First-principles data

FeRhAu in Cmcm by r2SCAN meta-GGA => unit-cell volume (12 atoms) 177.1 Å³
C18H10Cl2P2O4 in P21/c by HSE06+D3(BJ) => unit-cell volume 797.3 Å³, number of atoms in the cell 72
Cr2GdSbO6 in Pc by r2SCAN meta-GGA => unit-cell volume 227.8 Å³, number of atoms in the cell 20
LiGe in Immm by PET-OMat-S (machine-learned potential) => unit-cell volume (Z = 4) 160.4 Å³
ReO3-type ScF3 by HSE06 hybrid DFT => unit-cell volume 65.60 Å³, number of formula units Z 1
Zn2Mg3S3Se2 in Cm by r2SCAN meta-GGA => unit-cell volume 452.8 Å³, number of formula units Z 2
cubic TiPbO3 in Pm-3m by WC => unit-cell volume (5 atoms) 60.78 Å³
CuNaF5 in C2/c by r2SCAN meta-GGA => unit-cell volume (Z = 4) 365.1 Å³
gray tin (Sn) by GFN1-xTB (tight binding) => unit-cell volume (8 atoms) 275.5 Å³
AuPtIrMn in Pmmm by r2SCAN meta-GGA => unit-cell volume 60.67 Å³, number of atoms in the cell 4
XeF3 in P21/c by r2SCAN+D3(BJ) => unit-cell volume (16 atoms) 293.6 Å³
Ti4N5 in I4/m by DFT (PBEsol) => unit-cell volume (Z = 2) 179.6 Å³, volume per atom 9.978 Å³
AuIn2 in Fm-3m by vdW-DF3-opt2 => unit-cell volume (Z = 4) 290.9 Å³
Cs4BeAsP in R3m by PBE0+SOC => unit-cell volume (hexagonal axes, Z = 3) 886.2 Å³
SbNbAs2Cl2 in P-6m2 by PBE+D3(BJ) => unit-cell volume (Z = 1) 126.5 Å³
ZrBa3O5 in P4/nmm by r2SCAN meta-GGA => unit-cell volume 1307 Å³, number of formula units Z 8, volume per atom 18.15 Å³